crystal; space group; functional; remark; highest longitudinal-optic (LO) polar mode frequency [1/cm]; experimental value
double perovskite Sr2HoRuO6; -; r2SCAN and HSE06; -; 734; -
monoclinic Zn2NiTa2O8; #15; r2SCAN+U and HSE06; -; 848; -
orthorhombic Zr3WN6; #36; DFT (r2SCAN); -; 946; -
tetragonal Ba5Hf4S13; #139; r2SCAN and r2SCAN+rVV10; -; 423; -
monoclinic MgZn2Te3; #9; r2SCAN and r2SCAN+rVV10; -; 276; -
Ba2YGaS5; Cmc21; r2SCAN and r2SCAN+rVV10; -; 395; -
tetragonal Sr2HfRuO6; #87; PBEsol+U; -; 730; -
hexagonal K5CuAs2; #194; r2SCAN and r2SCAN+rVV10; has imaginary modes; 287; -
rhombohedral MnCr2TiO6; #146; r2SCAN+U and HSE06; -; 747; -
AlC4N2H4Br3; C2/c; r2SCAN and r2SCAN+rVV10; -; 3208; -
orthorhombic Ca2BN2F; #62; DFT (r2SCAN); -; 1821; -
rock-salt MgTe; -; r2SCAN and r2SCAN+rVV10; -; 258; MgTe (phase not stated): zone-centre LO phonon = 292 cm⁻¹ (300 K, Raman spectroscopy)
cubic Tl2SiF6; #225; DFT (r2SCAN); -; 764; -
Nb2Se9; P-1; r2SCAN and r2SCAN+rVV10; -; 326; -
tetragonal Ba2ZnN2; #139; DFT (r2SCAN); -; 756; -
leonardsenite (MgAlF5·2H2O); -; DFT (r2SCAN); -; 3716; -
monoclinic Sr2CoSbO6; #12; r2SCAN+U and HSE06; -; 778; -
monoclinic CsNb(PO4)2; #12; DFT (r2SCAN); -; 1282; -
anti-K2NiF4-type Ca4P2O; -; DFT (r2SCAN); -; 504; -
kesterite Ag2ZnSiSe4; -; DFT (r2SCAN); -; 413; -
rhombohedral MgScAlO4; #160; DFT (r2SCAN); -; 811; -
monoclinic SrZrV2O8; #12; DFT (r2SCAN); -; 995; -
KAgF4; I4/mcm; DFT (r2SCAN); -; 630; -
Sr5CaTe6; C2/m; r2SCAN and r2SCAN+rVV10; -; 184; -